Computed values

[r²SCAN+U] CsLiO12Si4V2 (space group C2/m): density ρ = 3.60 g/cm^3, energy above the convex hull of competing phases = -6 meV atom⁻¹
[r²SCAN] HgGa4P4Se (space group R3m), at 300 K: a-axis phonon thermal conductivity κph = 6.0 W/(m·K), phonon thermal conductivity along b = 6.0 W/(m·K), c-axis phonon thermal conductivity kph = 1.3 W/(m·K)